DFT results

r2SCAN run on NaNd2OsO6 in P2_1/c, recoil-free γ-ray resonance absorption by osmium-189 finished: Os isomer shift relative to a ¹⁸⁹Ir source = -0.18 mm/s